## K2BaCu(NO2)6 (potassium barium hexanitrocuprate(II)) in Fmmm
hybrid DFT (HSE06) results
calculated E_g: 2.70 eV

## SrCu2Se2 in P-3m1
DFT (r2SCAN) results
formation energy relative to the convex hull: 68 meV/atom
cohesive energy per atom: 3.91 eV per atom
mass density: 5.88 g/cc

## ScFe2Ge2 in I4/mmm
DFT (r2SCAN) results
σ_abs/V for a small spherical nanoparticle in water at λ = 400–700 nm: 17 μm²/μm³
σ_abs/V for a small spherical nanoparticle in water at λ = 700–1350 nm: 5.5 μm²/μm³

## AcFePuO6 in P312
r2SCAN+U results
formation energy relative to the convex hull: 104 meV/atom
mass density: 7.60 g/cc

## TiSnTaSe6 in P3m1, aluminum dopant on a tin site, 1/4 substitution
r2SCAN+D3(BJ) results
density of states N(E) averaged over approximately E_F ± 0.4 eV: 0.364 states/eV per atom

## Hg3PuO2F6 in Cmmm
r2SCAN+rVV10 results
average Bader charge of Hg: 1.17 e
average Bader charge of Pu: 2.73 e
average Bader charge of O: -0.92 e
average Bader charge of F: -0.73 e

## Zr4Zn2O in P-1
hybrid DFT (HSE06) results
calculated E_g: 0.00 eV

## ScRhSi in P-62m
DFT (r2SCAN) results
heat of formation: -1.14 eV per atom

## NaCuZrS3 in Cmcm, magnesium dopant on a copper site
r2SCAN with HSE06 band edges results
remark: further charges may be stable
number of unpaired electrons in the +1 charge state: 0.00
number of unpaired electrons in the 0 charge state: 1

## MnV2S3 in Immm
hybrid DFT (HSE06) results
calculated direct band gap: 2.93 eV

## ScAgZrS4 in Imma
PET-OMAD-S (machine-learned potential) results
Hill-averaged shear modulus G_H: 24.52 GPa
polycrystalline Young's modulus (Hill): 66.51 GPa
Poisson's ratio from the Hill-averaged bulk and shear moduli: 0.356
longitudinal wave speed c_L in a polycrystal: 5.139 km s⁻¹
aggregate shear-wave velocity V_S: 2.429 km s⁻¹
Debye characteristic temperature from elastic data: 293.8 K

## NiAs-type magnesium telluride, rhenium dopant on a magnesium site, 1/18 substitution
hybrid DFT (HSE06) results
remark: doubtful: it includes the strain energy of another functional's geometry
energy of substitution: 4.50 eV